DFT results

1. monoclinic Cl6GeK2Sn (Pm): SevenNet-0 (machine-learned potential) unit cell volume 328.6 Å³, number of atoms in the cell 10
2. orthorhombic HfN4TiV2 (Pmm2): r²SCAN unit cell volume 77.70 Å³, number of formula units Z 1, volume per atom 9.712 Å³
3. hexagonal Ge3N8Si3 (P-6): r²SCAN unit cell volume 158.5 Å³, number of formula units Z 1
4. cubic O4SiV2 (Fd-3m): r²SCAN+U unit cell volume 559.4 Å³, number of formula units Z 8, volume per atom 9.990 Å³
5. tetragonal FeNb2O6 (P42/mnm): GGA-PBEsol unit cell volume 203.4 Å³, number of atoms in the cell 18
6. tetragonal BiGa4PSb2 (P-42m): r²SCAN unit cell volume 217.5 Å³, number of atoms in the cell 8, volume per atom 27.18 Å³
7. hexagonal Be3N2: rSCAN unit cell volume (Z = 2) 67.47 Å³
8. TiSn2S2SeTe3 (P1): rev-vdW-DF2 unit cell volume 249.4 Å³, number of atoms in the cell 9, volume per atom 27.71 Å³
9. NiSBr (Pmmn): rev-vdW-DF2 unit cell volume (Z = 2) 119.3 Å³
10. monoclinic Ag2As2CuFr3 (C2/m): r²SCAN unit cell volume (16 atoms) 544.1 Å³, volume per atom 34.01 Å³
11. hexagonal BP (P63/mmc): r²SCAN+rVV10 unit cell volume (Z = 2) 64.60 Å³
12. orthorhombic AuHf2Pt3Zr2 (Fmm2): GGA-PBEsol unit cell volume (32 atoms) 590.7 Å³
13. monoclinic AuP2Pb4 (C2/m): r²SCAN unit cell volume 393.1 Å³, number of formula units Z 2
14. Al8N2P4SbAs (Fmm2): PET-OMAD-S (machine-learned potential) unit cell volume (Z = 4) 1179 Å³
15. tetragonal InN2Sc (I-42d): DFT-LDA unit cell volume 230.2 Å³, number of formula units Z 4
16. cubic MnNi15 (Pm-3m): GGA-PBEsol unit cell volume (Z = 1) 168.7 Å³, volume per atom 10.55 Å³
17. cubic TaV (Pm-3m): DFT-LDA unit cell volume 29.68 Å³, number of formula units Z 1
18. tetragonal ordered CdTe0.2Se0.8 (I-4m2): r²SCAN unit cell volume 601.0 Å³, number of atoms in the cell 20, volume per atom 30.05 Å³
19. Rb2LiSb (F-43m): r²SCAN+D3(BJ) unit cell volume (16 atoms) 529.9 Å³
20. trigonal Al5GaP5Sb (P3m1): MS1 unit cell volume 264.0 Å³, number of formula units Z 1
21. cubic PTi (Fm-3m): HSE12s unit cell volume 119.8 Å³, number of formula units Z 4
22. orthorhombic Ge4S3Se2Sr (Immm): r²SCAN+rVV10+SOC unit cell volume (20 atoms) 445.9 Å³
23. monoclinic Cu3O5Si (C2/m): r²SCAN+U unit cell volume (Z = 4) 416.9 Å³
24. tetragonal SbSiV (P4/nmm): GGA-PBEsol unit cell volume (Z = 2) 96.14 Å³
25. TaW2Al5 (P4/mmm): EAM (force field) (remark: doubtful: it relaxed to a cell whose proportions differ from the given one's by over 8%) unit cell volume 137.5 Å³, number of atoms in the cell 8
26. Mn (P4132): MEAM (force field) unit cell volume (20 atoms) 251.9 Å³, volume per atom 12.60 Å³
27. orthorhombic HgIPSr (Pmm2): GGA-PBE unit cell volume 142.5 Å³, number of formula units Z 1
28. tetragonal AsRbZn (P4/nmm): HSE unit cell volume (Z = 2) 160.4 Å³
29. CeN (Fm-3m): r²SCAN+D3 unit cell volume 129.4 Å³, number of formula units Z 4, volume per atom 16.17 Å³
30. Pt3Al4 (R-3m): r²SCAN unit cell volume (hexagonal axes, Z = 3) 324.3 Å³
31. MgTiF6 (Fm-3m): SevenNet-0+D3(BJ) (machine-learned potential) unit cell volume 464.4 Å³, number of atoms in the cell 32
32. orthorhombic CuGaO2 (Cmc21): PET-OMat-S (machine-learned potential) unit cell volume 192.2 Å³, number of atoms in the cell 16